Computed values

compound, space group, case, method, remark, result
α-Mg3N2, -, electron carriers, r²SCAN + SOC, -, Seebeck coefficient α for a doping density of 1e+18/cm³ at 900 K -443 μV K⁻¹; Seebeck coefficient α for a doping density of 1e+19/cm³ at 900 K -250 μV K⁻¹; Seebeck coefficient α for a doping density of 1e+20/cm³ at 900 K -94 μV K⁻¹
CaVF5, P21/c, -, r²SCAN+U, -, mean Bader basin volume V_Bader of Ca 11.8 Å^3; mean Bader basin volume V_Bader of V 7.8 Å^3; mean Bader basin volume V_Bader of F 15.8 Å^3
SeTe2, "P1, no. 1", +1% (001) biaxial strain, DFT (LDA), -, lowest ω_opt(Γ) (< 0 if imaginary) 51.95 cm⁻¹
RhMg11Sr, "C2/m, no. 12", -, DFT (r2SCAN), -, elastic stiffness constant C44 39.0 GPa; elastic stiffness constant C55 23.4 GPa; elastic stiffness constant C66 10.9 GPa; elastic stiffness constant C15 4.8 GPa; elastic stiffness constant C25 -4.6 GPa; elastic stiffness constant C35 -2.5 GPa
Ni2RhIr2, C2/m, -, DFT (r2SCAN), -, mass per unit volume 15.78 g cm⁻³; energy above the lowest-energy combination of other phases 40 meV per atom; cohesive energy of the solid 5.78 eV atom⁻¹; N(E_F) 1.18 per eV per atom
SnAl2Au4, "R-3m, no. 166", -, DFT (r2SCAN), -, color coordinate L* 92; a* -2; b* value 1; chroma in the CIE L*a*b* colour space 2
TiAg2Tl2Se4, "C222, no. 21", -, r²SCAN+rVV10, -, mean Bader charge on thallium atoms 0.61 e; mean Bader charge on silver atoms 0.22 e; mean Bader charge on titanium atoms 1.61 e; mean Bader charge on selenium atoms -0.82 e
ZnCa2O3, "Immm, no. 71", "(100) face, film thickness 9.7 Å", hybrid DFT (HSE06), -, calculated band-gap energy 3.00 eV
GaPd3Ca2Si4, "P-4m2, no. 115", -, DFT (r2SCAN), "metallic, and in good metals electrons carry most of the heat", B/G ratio 2.92; longitudinal sound velocity 5.33 km/s; v_t 2.59 km/s; average speed of sound 2.91 km/s; Debye temp. 333 K; minimal lattice thermal conductivity (k_min) 0.87 W m⁻¹ K⁻¹
ZnCdMgS3, "P6_3mc, no. 186", "(10-10) face, film thickness 6.9 Å", DFT (PBEsol), -, calculated lowest direct band-gap energy E_dir 0.399 eV
NbSbO4, "Pnna, no. 52", electron carriers, HSE06 + SOC, -, Seebeck coefficient α for a doping density of 1e+18/cm³ at 600 K -710 μV K⁻¹; Seebeck coefficient α for a doping density of 1e+19/cm³ at 600 K -511 μV K⁻¹; Seebeck coefficient α for a doping density of 1e+20/cm³ at 600 K -315 μV K⁻¹; Seebeck coefficient α for a doping density of 1e+21/cm³ at 600 K -137 μV K⁻¹
Cu2PbTl3F9, "C2/m, no. 12", -, DFT (r2SCAN), -, CBM effective mass 22.00 m0
MgCaSb2, "Pmmn, no. 59", -, DFT (LDA), -, calculated highest occupied to lowest unoccupied eigenvalue gap 0.000 eV
Zn2Ru, "I4_1/amd, no. 141", -, r²SCAN + SOC, -, μ₀M_spin 0.27 T
P2_1/m ZrS3(001)/I4/mmm Ba2ZrS4(001) heterojunction, -, -, r²SCAN+rVV10 with HSE06 band edges, -, E_v(ZrS3) - E_v(Ba2ZrS4) -1.26 eV; E_c(ZrS3) - E_c(Ba2ZrS4) -0.651 eV
CBr2Te4, "Pna2_1, no. 33", -, DFT (LDA), -, CBM effective mass 0.41 m0
rock-salt ZrC, -, -, HSE06 + SOC, -, thermopower of the undoped material at room temperature assuming DOS-proportional scattering -6 μV K⁻¹; thermopower of the undoped material at 600 K assuming DOS-proportional scattering -7 μV K⁻¹; thermopower of the undoped material at 900 K assuming DOS-proportional scattering -11 μV K⁻¹
OsPS, "P2_1/c, no. 14", electron carriers, r²SCAN + SOC, "The undoped crystal's own electrons and holes change the coefficient by 10 μV/K or more up to 10¹⁹ per cm³ at 900 K, and the second set's often at heavier doping and lower temperature too. Those values hang on the gap, and on giving electrons and holes the same relaxation time. r2SCAN usually makes a gap too narrow. HSE06 gives these bands a gap of 1.56 eV", Seebeck coefficient α for a doping density of 1e+18/cm³ at 900 K -268 μV K⁻¹; Seebeck coefficient α for a doping density of 1e+19/cm³ at 900 K -522 μV K⁻¹; Seebeck coefficient α for a doping density of 1e+20/cm³ at 900 K -344 μV K⁻¹; Seebeck coefficient α for a doping density of 1e+21/cm³ at 900 K -169 μV K⁻¹
AlHf2N MAX phase, -, -, DFT (r2SCAN), without LO-TO splitting, maximum zone-center phonon frequency (no LO-TO splitting) 532 cm⁻¹
Zn4Cu6VTa, "I4/mmm, no. 139", at 10 gigapascals, hybrid DFT (HSE06), doubtful: it relaxed to a cell whose proportions differ from the given one's by over 8%, mean atomic volume 12.4 Å^3/atom
Al5AgFe4, "P4/mmm, no. 123", -, DFT (r2SCAN), -, "volume dependence of the magnetic moment, ∂ln m/∂ln V 2.04; hydrostatic bulk modulus 116 GPa"
ZnAuPd2Sc4, "R-3m, no. 166", -, DFT (r2SCAN), -, V_zz at the Pd nucleus 0.61 ×10²¹ V/m²; Pd-site field-gradient asymmetry parameter 0.00; size of the Pd NMR quadrupolar coupling C_Q 9.66 MHz; highest-frequency Pd NQR line 2.90 MHz; V_zz at the Zn nucleus -0.94 ×10²¹ V/m²; Zn-site field-gradient asymmetry parameter 0.00
Zn5CdMgO7, "R3m, no. 160", "Cu_i^×, vs. pure elements, 42 atoms/cell", DFT (r2SCAN), -, defect formation energy 2.40 eV
Cs2K2SI2, I4/mmm, -, r²SCAN+rVV10, -, energy above the hull (EAH) 84 meV per atom; cohesive energy of the solid 2.83 eV atom⁻¹; mass per unit volume 3.12 g cm⁻³; formation energy E_f calculated with spin–orbit coupling (SOC) -1.483 eV atom⁻¹